With r²SCAN, we obtain for La2 Na1 O6 Pt1 (P2_1/c, no. 14) an energy above the ground-state hull of 2 meV atom⁻¹, a cohesion energy of 5.56 eV per atom, a density of states at the Fermi level of 0.31 per eV per atom, a band value of the electronic specific heat coefficient of 7.4 mJ/(mol K²), a density ρ of 7.33 g/cm^3 and a DFT+SOC formation energy of -2.418 eV per atom.

With r²SCAN, we obtain for Ge1 Li1 Rh2 (Fm-3m, no. 225) an energy above the ground-state hull of 0.0 meV atom⁻¹, a cohesion energy of 4.76 eV per atom, a density of states at the Fermi level of 0.25 per eV per atom, a band value of the electronic specific heat coefficient of 2.36 mJ/(mol K²) and a density ρ of 9.42 g/cm^3.

With r²SCAN, we obtain for Ge1 Hf2 Nb1 (P4/mmm, no. 123) an energy above the ground-state hull of 174 meV atom⁻¹, a cohesion energy of 6.12 eV per atom, a density of states at the Fermi level of 0.74 per eV per atom, a band value of the electronic specific heat coefficient of 7.04 mJ/(mol K²), a density ρ of 11.47 g/cm^3 and a DFT+SOC formation energy of -0.367 eV per atom.

With r²SCAN, we obtain for B2 La3 N3 Ru2 (I4/mmm, no. 139) an energy above the ground-state hull of 12 meV atom⁻¹, a cohesion energy of 6.25 eV per atom, a density of states at the Fermi level of 0.34 per eV per atom, a band value of the electronic specific heat coefficient of 8.0 mJ/(mol K²) and a density ρ of 7.60 g/cm^3.